Computed values

Compound, Symmetry, Method, Remark, Result
LiBaTaSe4, I222, r2SCANh, -, conventional cell volume 425.7 Å³; number of formula units Z 2
Zr₆MoW₃, Amm2, HISS, doubtful: this method may have relaxed the cell to another structure than the given one, unit cell volume 405.1 Å³; number of formula units Z 2
LaNb2Al4, I4/mmm, r2SCAN, -, unit-cell volume (Z = 2) 271.7 Å³
Cd2MgS3, P3m1, PBEsol, -, cell volume 144.3 Å³; number of formula units Z 1; volume per atom 24.04 Å³
LaMo₂Si₂C, P4/mmm, PET-OMat-S (machine-learned potential), -, unit cell volume (6 atoms) 98.64 Å³
Ag2ZnGeTe4, I-42m, HSE06, -, conventional cell volume (16 atoms) 493.7 Å³
CuGaSeTe, I2₁2₁2₁, r2SCAN, -, unit cell volume 392.7 Å³; number of atoms in the cell 16
Hf₆RhSn₂, P6̄2m, r2SCAN, -, unit-cell volume 189.6 Å³; number of formula units Z 1
AuCuSb₂, P3̄m1, revPBE+D3(BJ), -, conventional cell volume 82.99 Å³; number of formula units Z 1
Sc₃TaO₇, Cmmm, PBE, -, unit cell volume (Z = 2) 265.4 Å³; volume per atom 12.06 Å³
Sc4Pd4SnPb, P4/m, MACE-MPA-0 (machine-learned potential), -, cell volume 196.6 Å³; number of formula units Z 1
CaAg₂Te₂, P3̄m1, r2SCAN, -, conventional cell volume (5 atoms) 137.9 Å³
1T-SnS₂, -, r2SCAN, -, unit cell volume 73.17 Å³; number of atoms in the cell 3
BaSrHfNbO₆, F4̄3m, PBE, -, cell volume V (Z = 4) 565.5 Å³
Rb₂CO₃, P2₁/c, optB88-vdW, -, unit cell volume 422.2 Å³; number of formula units Z 4; volume per atom 17.59 Å³
cadmoselite (CdSe), -, PBEsol, -, cell volume 113.0 Å³; number of atoms in the cell 4; volume per atom 28.25 Å³